At the DFT (LDA) level, beta-MnO2 in P42/mnm (remark: not the ground state; doubtful) shows a cell volume of 52.21 Å³ and a number of formula units Z of 2.

According to DFT-r2SCAN, Ag3 Li3 Zn1 in Amm2 has a cell volume of 427.9 Å³ and a number of atoms in the cell of 28.

According to DFT-r2SCAN, Ga2 Ti1 in I4_1/amd has a cell volume of 369.4 Å³ and a number of atoms in the cell of 24.

According to DFT-r2SCAN, B1 C2 Pr2 in C2/m has a cell volume (Z = 2) of 166.5 Å³.

At the DFT-r2SCAN level, HgZn3Te4 in Cm shows a cell volume of 483.4 Å³ and a number of atoms in the cell of 16.

At the GFN1-xTB (tight binding) level, Ge5Si3 in P3m1 shows a cell volume of 186.7 Å³ and a number of formula units Z of 1.

According to r2SCAN+rVV10, Ba1 Br4 Li2 in I-42d has a cell volume (Z = 4) of 828.0 Å³.

According to r2SCAN+D4, S2 Sb2 Te1 in Cm has a cell volume of 269.6 Å³ and a number of formula units Z of 2.

According to DFT-PBEsol, rhombohedral BiAlO3 has a cell volume (hexagonal axes, Z = 6) of 330.0 Å³.

At the DFT-PBEsol level, Ge2 Ru1 Tl3 Y3 in P-62m shows a cell volume of 199.1 Å³ and a number of atoms in the cell of 9.

According to r2SCAN+D4, BSe in Fmm2 has a cell volume (Z = 8) of 264.6 Å³.

According to DFT-r2SCAN, Fe2 Mn7 S8 in R-3m has a cell volume (hexagonal axes) of 972.6 Å³ and a number of formula units Z of 3.

According to r2SCAN+U, Cu4 O4 Pb1 Sr1 in P2_1/c has a cell volume of 616.0 Å³ and a number of formula units Z of 4.

According to r2SCAN+rVV10, Bi2 La4 Sn1 in I-42d has a cell volume (Z = 4) of 950.9 Å³ and a volume per atom of 33.96 Å³.

At the r2SCAN+rVV10 level, Rb2ICl in Fm-3m shows a cell volume (16 atoms) of 578.6 Å³.

At the r2SCAN+rVV10 level, nevskite (BiSe) in P-3m1 shows a cell volume of 361.6 Å³ and a number of atoms in the cell of 12.

According to DFT-r2SCAN, Ni12 Sb1 Ti3 in P4/mmm has a cell volume of 187.0 Å³ and a number of atoms in the cell of 16.

According to r2SCAN+rVV10, LuAl3Te6 in P-31c has a cell volume (Z = 2) of 805.8 Å³ and a volume per atom of 40.29 Å³.

At the DFT (LDA) level, Ga2 S2 Se1 in P-3m1 shows a cell volume of 107.3 Å³, a number of formula units Z of 1 and a volume per atom of 21.46 Å³.

At the DFT-r2SCAN level, F1 Rh1 Sn1 Sr1 in P4/nmm shows a cell volume (8 atoms) of 166.9 Å³.

At the DFT-r2SCAN level, LaFe2C2 in I4/mmm shows a cell volume of 123.4 Å³, a number of formula units Z of 2 and a volume per atom of 12.34 Å³.

According to MACE-MPA-0 (machine-learned potential), O1 Zn1 Zr3 in Cmcm has a cell volume of 343.7 Å³, a number of atoms in the cell of 20 and a volume per atom of 17.19 Å³.

According to DFT-r2SCAN, Mg5 Zn24 in I-43m has a cell volume of 882.2 Å³ and a number of formula units Z of 2.

At the r2SCAN+rVV10 level, N2 Sn1 Zn1 in Pmc2_1 shows a cell volume (8 atoms) of 106.6 Å³.

At the r2SCAN+D4 level, Br2 Cl2 O3 S2 in P-1 shows a cell volume (Z = 2) of 437.0 Å³ and a volume per atom of 24.28 Å³.

At the PBE0+SOC level, N5 Nb3 in Cmcm shows a cell volume (Z = 4) of 405.0 Å³.

According to r2SCAN+D3(BJ)-ATM, Hf1 O8 Sn3 in C222 has a cell volume (24 atoms) of 328.3 Å³ and a volume per atom of 13.68 Å³.

According to DFT-PBEsol, Pd1 S2 V1 in R-3m has a cell volume (hexagonal axes, 12 atoms) of 182.0 Å³.

At the DFT-PBEsol level, Ni1 Ru3 Si4 in Pm shows a cell volume (Z = 1) of 103.7 Å³.

At the r2SCAN+rVV10 level, In2 Ni1 Sb3 in Amm2 shows a cell volume (144 atoms) of 4116 Å³.

According to optPBE-vdW, Nb2 Ta2 V1 in P-1 has a cell volume of 87.03 Å³, a number of atoms in the cell of 5 and a volume per atom of 17.41 Å³.

At the vdW-DF3-opt2 level, Al5 As4 Sb1 in I-4m2 shows a cell volume of 488.3 Å³ and a number of formula units Z of 2.